[r2SCAN meta-GGA] CoFePd4 (space group #123): ρλ along the worst axis = 15.4 ×10⁻¹⁶ Ω m², spin polarization of the current = 36 %
[r2SCAN meta-GGA] Pd4Zn3Zr (space group #166): ρλ along the worst axis = 14.1 ×10⁻¹⁶ Ω m²
[r2SCAN meta-GGA] Cu5RuZn6 (space group #71): ρλ along the worst axis = 20.1 ×10⁻¹⁶ Ω m²
[r2SCAN meta-GGA] IrLaNi2 (space group #166): ρλ along the worst axis = 43.1 ×10⁻¹⁶ Ω m²
[r2SCAN meta-GGA] Ge2LaNb2 (space group #139): ρλ along the worst axis = 61.4 ×10⁻¹⁶ Ω m²
[r2SCAN meta-GGA] In2SiSr8 (space group #71): ρλ along the worst axis = 131 ×10⁻¹⁶ Ω m², spin polarization of the current = 61 %
[r2SCAN meta-GGA] Sr2Rh4Sn3Ge (space group P-4m2): ρλ along the worst axis = 54.1 ×10⁻¹⁶ Ω m²
[r2SCAN meta-GGA] In2Sc (space group #141): ρλ along the worst axis = 39.8 ×10⁻¹⁶ Ω m²
[r2SCAN meta-GGA] Fe6Ge6Mg (space group #191): ρλ along the worst axis = 48.6 ×10⁻¹⁶ Ω m²
[r2SCAN meta-GGA] PdGa5 (space group P21/m): ρλ along the worst axis = 23.3 ×10⁻¹⁶ Ω m²
[r2SCAN meta-GGA] B4Rh4Sc (space group #137): ρλ along the worst axis = 15.6 ×10⁻¹⁶ Ω m²
[r2SCAN meta-GGA] ordered Ba0.5Sr0.5La (space group #99): ρλ along the worst axis = 62.6 ×10⁻¹⁶ Ω m², spin polarization of the current = 42 %
[r2SCAN meta-GGA] CaIr8La3 (space group #160): ρλ along the worst axis = 22.5 ×10⁻¹⁶ Ω m²
[r2SCAN meta-GGA] In2Mg5 (space group #63): ρλ along the worst axis = 20.1 ×10⁻¹⁶ Ω m²
[r2SCAN meta-GGA] Pd14CuSi (space group Amm2): ρλ along the worst axis = 18.6 ×10⁻¹⁶ Ω m²
[r2SCAN meta-GGA] P2Pt3 (space group #15): ρλ along the worst axis = 27.6 ×10⁻¹⁶ Ω m²
[r2SCAN meta-GGA] MnNiP2Sr (space group #119): ρλ along the worst axis = 34.6 ×10⁻¹⁶ Ω m², spin polarization of the current = 100 %
[r2SCAN meta-GGA] BaGa2MgSi (space group #44): ρλ along the worst axis = 58.2 ×10⁻¹⁶ Ω m²
[r2SCAN meta-GGA] Al3La2Rh2 (space group #12): ρλ along the worst axis = 25.6 ×10⁻¹⁶ Ω m²
[r2SCAN meta-GGA] AlNiPd4 (space group #65): ρλ along the worst axis = 25.7 ×10⁻¹⁶ Ω m²
[r2SCAN meta-GGA] Rh5Ti4Y (space group #123): ρλ along the worst axis = 71.1 ×10⁻¹⁶ Ω m²
[r2SCAN meta-GGA] YPt5Ge (space group P4/mmm): ρλ along the worst axis = 33.9 ×10⁻¹⁶ Ω m²
[r2SCAN meta-GGA] HfTi2V (space group #123): ρλ along the worst axis = 15.6 ×10⁻¹⁶ Ω m²
[r2SCAN meta-GGA] Ag2RuSc8 (space group #12): ρλ along the worst axis = 129 ×10⁻¹⁶ Ω m²
[r2SCAN meta-GGA] GeInSr (space group #194): ρλ along the worst axis = 75.0 ×10⁻¹⁶ Ω m²
[r2SCAN meta-GGA] C2NbSc2 (space group #15): ρλ along the worst axis = 36.5 ×10⁻¹⁶ Ω m²
[r2SCAN meta-GGA] La6Au5Ga (space group Immm): ρλ along the worst axis = 19.7 ×10⁻¹⁶ Ω m²
[r2SCAN meta-GGA] Co3Mn4Ru (space group #47): ρλ along the worst axis = 16.5 ×10⁻¹⁶ Ω m², spin polarization of the current = 42 %
[r2SCAN meta-GGA] CaAgZn2Ga2 (space group P-3m1): ρλ along the worst axis = 20.2 ×10⁻¹⁶ Ω m²
[r2SCAN+rVV10] Ir3NiSb12 (space group #148): ρλ along the worst axis = 74.3 ×10⁻¹⁶ Ω m²
[r2SCAN meta-GGA] Rh5VZn2 (space group #139): ρλ along the worst axis = 13.2 ×10⁻¹⁶ Ω m²
[r2SCAN meta-GGA] Sc3Sb2S (space group P-3m1): ρλ along the worst axis = 53.8 ×10⁻¹⁶ Ω m²